With r2SCAN with HSE06 band edges, we obtain for Be on Ge's site in BeZnGe2As4 (space group I-42m) (in the growth that favours it most) (remark: further charges may be stable) a defect formation energy of the 0 charge state for E_F at the valence band edge of 1.30 eV, a defect formation energy of the -1 charge state for E_F at the valence band edge of 1.32 eV and a defect formation energy of the -2 charge state for E_F at the valence band edge of 1.42 eV. Calculations on a N-for-S substitution in kiddcreekite (Cu6SnWS8) (16e site at (0.88, 0.88, 0.88), most favorable growth conditions for the defect) with r2SCAN with HSE06 band edges yield a defect formation energy of the 0 charge state for E_F at the valence band edge of 2.80 eV and a defect formation energy of the -1 charge state for E_F at the valence band edge of 3.03 eV. With r2SCAN with HSE06 band edges, we obtain for antisite Ca on the Al sublattice in orthorhombic Ca2Al2O5 (space group Fmmm) (Wyckoff position 8g (0.32, 0, 0), chemical potential limit giving the lowest defect formation energy) (remark: further charges may be stable) a defect formation energy of the +1 charge state for E_F at the valence band edge of 2.44 eV, a defect formation energy of the 0 charge state for E_F at the valence band edge of 1.99 eV and a defect formation energy of the -1 charge state for E_F at the valence band edge of 3.29 eV. With r2SCAN+rVV10 with HSE06 band edges, we obtain for F vacancy in SnPO3F (space group P21/c) (in the growth that favours it most) a defect formation energy of the +1 charge state for E_F at the valence band edge of -1.24 eV, a defect formation energy of the 0 charge state for E_F at the valence band edge of 1.62 eV and a defect formation energy of the -1 charge state for E_F at the valence band edge of 3.84 eV. With r2SCAN with HSE06 band edges, we obtain for a Mg-for-Cu substitution in hexagonal CaCuAs (space group P6_3/mmc) (growth conditions giving the lowest defect formation energy) a defect formation energy of the +1 charge state for E_F at the valence band edge of 1.27 eV and a defect formation energy of the 0 charge state for E_F at the valence band edge of 1.77 eV. Calculations on a Mn-for-Sc substitution in rhombohedral ScWN3 (space group R3c) (Δμ from equilibrium with the host's decomposition products) with r2SCAN with HSE06 band edges yield a defect formation energy of the +5 charge state for E_F at the valence band edge of -3.65 eV, a defect formation energy of the +3 charge state for E_F at the valence band edge of -2.25 eV, a defect formation energy of the +2 charge state for E_F at the valence band edge of -1.63 eV and a defect formation energy of the -1 charge state for E_F at the valence band edge of 2.29 eV. With r2SCAN with HSE06 band edges, we obtain for P vacancy in InAlP2 (space group I-42d) (in the growth that favours it most) (remark: further charges may be stable) a defect formation energy of the +3 charge state for E_F at the valence band edge of 0.94 eV, a defect formation energy of the +2 charge state for E_F at the valence band edge of 1.28 eV, a defect formation energy of the +1 charge state for E_F at the valence band edge of 1.34 eV, a defect formation energy of the 0 charge state for E_F at the valence band edge of 2.93 eV, a defect formation energy of the -1 charge state for E_F at the valence band edge of 4.42 eV and a defect formation energy of the -2 charge state for E_F at the valence band edge of 6.92 eV. Calculations on Al at an interstitial site in cubic Dy2O3 (growth conditions giving the lowest defect formation energy) with r2SCAN with HSE06 band edges (remark: further charges may be stable) yield a defect formation energy of the +3 charge state for E_F at the valence band edge of -8.74 eV. Calculations on a Sc-site vacancy in orthorhombic Sc2Te3 (space group Fddd) (Wyckoff position 16g (0.12, 0.12, 0.37), chemical potential limit giving the lowest defect formation energy) with r2SCAN+rVV10 with HSE06 band edges yield a defect formation energy of the 0 charge state for E_F at the valence band edge of 1.70 eV, a defect formation energy of the -1 charge state for E_F at the valence band edge of 1.71 eV, a defect formation energy of the -2 charge state for E_F at the valence band edge of 1.74 eV and a defect formation energy of the -3 charge state for E_F at the valence band edge of 1.81 eV. With r2SCAN+rVV10 with HSE06 band edges, we obtain for an Al-for-Si substitution in tetragonal SiSe2 (space group I4/mcm) (growth conditions giving the lowest defect formation energy) a defect formation energy of the +1 charge state for E_F at the valence band edge of 1.36 eV, a defect formation energy of the 0 charge state for E_F at the valence band edge of 0.76 eV and a defect formation energy of the -1 charge state for E_F at the valence band edge of 1.51 eV. With r2SCAN with HSE06 band edges, we obtain for O vacancy in K3(SeO4)F (space group I4/mcm) (in the growth that favours it most) (remark: further charges may be stable) a defect formation energy of the +1 charge state for E_F at the valence band edge of -1.08 eV and a defect formation energy of the 0 charge state for E_F at the valence band edge of 0.25 eV. Calculations on a Nb-for-Si substitution in monoclinic Zn2Si2AsP3 (space group C2) (growth conditions giving the lowest defect formation energy) with r2SCAN with HSE06 band edges yield a defect formation energy of the +1 charge state for E_F at the valence band edge of 1.59 eV, a defect formation energy of the 0 charge state for E_F at the valence band edge of 2.27 eV, a defect formation energy of the -1 charge state for E_F at the valence band edge of 3.73 eV and a defect formation energy of the -2 charge state for E_F at the valence band edge of 6.27 eV.